## ZnSnAsP [R3m, no. 160], electron carriers
r²SCAN + spin-orbit coupling results
remark: The undoped crystal's own electrons and holes change the coefficient by 10 μV/K or more up to 10¹⁸ per cm³ at 600 K and up to 10¹⁹ at 900 K, and the second set's often at heavier doping and lower temperature too. Those values hang on the gap, and on giving electrons and holes the same relaxation time. r2SCAN usually makes a gap too narrow. HSE06 gives these bands a gap of 0.57 eV
highest power factor normalised by the relaxation time at 300 K with a Seebeck coefficient of magnitude no less than 100 microvolts per K: 9.7 ×10¹⁰ W/(m K² s)

## RhPdBi [P4/nmm, no. 129]
SevenNet-l3i5 (machine-learned potential) results
ΔE_f: -0.16 eV/atom

## rubidium indium diselenide (RbInSe2) [C2/c, no. 15]
r²SCAN+rVV10 results
mean Bader effective charge Q_B of Rb: 0.82 e
mean Bader effective charge Q_B of In: 1.13 e
mean Bader effective charge Q_B of Se: -0.98 e

## C12H12Cl4N2O2U [P-1]
r²SCAN+rVV10 results
Cl 3p electron count per atom (filled states): 5.5
DOS-weighted average of E − E_VBM over occupied Cl 3p states: -1.12 eV

## ScSbSe3 [P2_1/m, no. 11], N substituting for Se (N_Se), 2e site, x = 0.78, y = 0.25, z = 0.51, in the growth limit that most favours the defect
r²SCAN+rVV10 with HSE06 band edges results
defect formation energy at mid-gap: 1.49 eV

## SrRuO4 [I41/amd]
r2SCAN meta-GGA results
centroid of the Sr-projected phonon DOS: 134 cm⁻¹
centroid of the Ru-projected phonon DOS: 233 cm⁻¹
centroid of the O-projected phonon DOS: 385 cm⁻¹

## Na3Sr3AsSb2 [P-62m]
vdW-DF2 results
atomic volume: 32.2 Å^3/atom

## ordered Ta0.5Nb2.5Ru [I4/mmm, no. 139]
DFT (PBEsol) results
ΔE_f: -0.19 eV/atom

## CsRbNiI4 [P2_1/m, no. 11]
r²SCAN+U+rVV10 results
I 5p electron count per atom (filled states): 5.6
DOS-weighted average of E − E_VBM over occupied I 5p states: -1.16 eV

## La2Zn2In3 [Cmcm]
r2SCAN meta-GGA results
g(E_F): 0.30 per eV per atom

## Ca6P2NCl3 [C2/m, no. 12]
r2SCAN meta-GGA results
ΔE_f: -1.87 eV/atom

## kyawthuite (bismuth antimonate), Pb substituting for Bi (Pb_Bi), in the growth environment that most promotes this defect
r²SCAN with HSE06 band edges results
defect formation energy of the -1 charge state for E_F at the valence band edge: 2.83 eV